- Mg4Rh5Ga (space group P4/mmm): DFT-r2SCAN field gradient Vzz (Ga) -1.96 ×10²¹ V/m², field gradient's asymmetry (Ga) 0.00, quadrupole coupling size (Ga) 8.11 MHz, highest NQR line (Ga) 4.05 MHz
- C15H19NO4 (space group P-1): r2SCAN+rVV10 field gradient Vzz (N) -7.05 ×10²¹ V/m², field gradient's asymmetry (N) 0.33, quadrupole coupling size (N) 3.49 MHz, highest NQR line (N) 2.90 MHz
- LaNi5Ga2 (space group Immm): DFT-r2SCAN field gradient Vzz (La) -2.57 ×10²¹ V/m², field gradient's asymmetry (La) 0.30, quadrupole coupling size (La) 12.8 MHz, highest NQR line (La) 2.72 MHz, field gradient Vzz (Ga) 3.27 ×10²¹ V/m², field gradient's asymmetry (Ga) 0.07
- Pd8Au2Te (space group Immm): DFT-r2SCAN field gradient Vzz (Te) 15.7 ×10²¹ V/m², field gradient's asymmetry (Te) 0.24
- Pt2GaGe (space group Pmmn): DFT-r2SCAN field gradient Vzz (Ga) 3.35 ×10²¹ V/m², field gradient's asymmetry (Ga) 0.30, quadrupole coupling size (Ga) 13.9 MHz, highest NQR line (Ga) 7.03 MHz, field gradient Vzz (Ge) 2.64 ×10²¹ V/m², field gradient's asymmetry (Ge) 0.57
- La2YPd2AgIn3 (space group Amm2): DFT-r2SCAN field gradient Vzz (La) -4.03 ×10²¹ V/m², field gradient's asymmetry (La) 0.69, quadrupole coupling size (La) 20.1 MHz, highest NQR line (La) 4.09 MHz, field gradient Vzz (Y) 2.38 ×10²¹ V/m², field gradient's asymmetry (Y) 0.57
- Mg3Mo2Al18 (space group Fd-3m): DFT-r2SCAN field gradient Vzz (Mo) -2.11 ×10²¹ V/m², field gradient's asymmetry (Mo) 0.00, quadrupole coupling size (Mo) 1.13 MHz, highest NQR line (Mo) 0.338 MHz
- TbCd2 (space group P6/mmm): DFT-r2SCAN field gradient Vzz (Cd) 13.6 ×10²¹ V/m², field gradient's asymmetry (Cd) 0.00
- LiSrAs (space group Pnma): DFT-r2SCAN field gradient Vzz (Li) -0.061 ×10²¹ V/m², field gradient's asymmetry (Li) 0.25, quadrupole coupling size (Li) 0.059 MHz, highest NQR line (Li) 0.030 MHz, field gradient Vzz (Sr) 2.86 ×10²¹ V/m², field gradient's asymmetry (Sr) 0.10
- Ba2Pd4PtSn3 (space group P-4m2): DFT-r2SCAN field gradient Vzz (Ba) -0.61 ×10²¹ V/m², field gradient's asymmetry (Ba) 0.55, quadrupole coupling size (Ba) 3.50 MHz, highest NQR line (Ba) 1.83 MHz
- CsCrP2SeS6 (space group C2): r2SCAN+rVV10 field gradient Vzz (Cs) 6.41 ×10²¹ V/m², field gradient's asymmetry (Cs) 0.80, quadrupole coupling size (Cs) 0.532 MHz, highest NQR line (Cs) 0.106 MHz, field gradient Vzz (Cr) -0.43 ×10²¹ V/m², field gradient's asymmetry (Cr) 0.38
- BaHg2Tl2 (space group P4_2/mnm): DFT-r2SCAN field gradient Vzz (Ba) 2.79 ×10²¹ V/m², field gradient's asymmetry (Ba) 0.20, quadrupole coupling size (Ba) 15.9 MHz, highest NQR line (Ba) 8.03 MHz, field gradient Vzz (Tl) -15.9 ×10²¹ V/m²
- YPtCuAl2 (space group I4mm): DFT-r2SCAN field gradient Vzz (Al) 0.97 ×10²¹ V/m², field gradient's asymmetry (Al) 0.47, quadrupole coupling size (Al) 3.42 MHz, highest NQR line (Al) 0.988 MHz
- LaYPSe (space group R3m): r2SCAN+rVV10 field gradient Vzz (P) 0.41 ×10²¹ V/m², field gradient's asymmetry (P) 0.00, field gradient Vzz (Se) -0.61 ×10²¹ V/m², field gradient's asymmetry (Se) 0.00
- Nb14MoAl (space group P4/mmm): DFT-r2SCAN field gradient Vzz (Mo) 1.90 ×10²¹ V/m², field gradient's asymmetry (Mo) 0.00, quadrupole coupling size (Mo) 1.01 MHz, highest NQR line (Mo) 0.304 MHz, field gradient Vzz (Al) 0.00 ×10²¹ V/m²
- La2PdGa3Al4 (space group P-4m2): DFT-r2SCAN field gradient Vzz (La) -4.31 ×10²¹ V/m², field gradient's asymmetry (La) 0.47, quadrupole coupling size (La) 21.5 MHz, highest NQR line (La) 4.50 MHz, field gradient Vzz (Pd) -5.60 ×10²¹ V/m², field gradient's asymmetry (Pd) 0.00
- Ni6Pt2Ge (space group C2/m): DFT-r2SCAN field gradient Vzz (Ge) 7.92 ×10²¹ V/m², field gradient's asymmetry (Ge) 0.58, quadrupole coupling size (Ge) 37.5 MHz, highest NQR line (Ge) 6.08 MHz
- YIr2Al9 (space group I4_1/amd): DFT-r2SCAN field gradient Vzz (Y) -2.50 ×10²¹ V/m², field gradient's asymmetry (Y) 0.00
- Ca3Al2(SeO3)6 (space group R-3c): DFT-r2SCAN field gradient Vzz (Ca) 2.28 ×10²¹ V/m², field gradient's asymmetry (Ca) 0.73, quadrupole coupling size (Ca) 2.25 MHz, highest NQR line (Ca) 0.455 MHz, field gradient Vzz (Se) -36.9 ×10²¹ V/m², field gradient's asymmetry (Se) 0.14
- Cs3AgF6 (space group I4/mmm): DFT-r2SCAN field gradient Vzz (Ag) -26.0 ×10²¹ V/m², field gradient's asymmetry (Ag) 0.00
- Ba3Zn2Ga3 (space group Cmcm): DFT-r2SCAN field gradient Vzz (Zn) -3.80 ×10²¹ V/m², field gradient's asymmetry (Zn) 0.50, quadrupole coupling size (Zn) 11.2 MHz, highest NQR line (Zn) 3.22 MHz
- C10H8CdCl2N2 (space group Pban): r2SCAN+rVV10 field gradient Vzz (N) -7.12 ×10²¹ V/m², field gradient's asymmetry (N) 0.23, quadrupole coupling size (N) 3.52 MHz, highest NQR line (N) 2.85 MHz, field gradient Vzz (Cd) -7.74 ×10²¹ V/m², field gradient's asymmetry (Cd) 0.02
- Sr2ZnGe2 (space group C2/m): DFT-r2SCAN field gradient Vzz (Zn) -2.17 ×10²¹ V/m², field gradient's asymmetry (Zn) 0.23, quadrupole coupling size (Zn) 6.39 MHz, highest NQR line (Zn) 1.90 MHz
- YNiGaGe2 (space group Cmmm): DFT-r2SCAN field gradient Vzz (Y) 2.49 ×10²¹ V/m², field gradient's asymmetry (Y) 0.05, field gradient Vzz (Ni) -1.23 ×10²¹ V/m², field gradient's asymmetry (Ni) 0.20, quadrupole coupling size (Ni) 4.81 MHz, highest NQR line (Ni) 2.42 MHz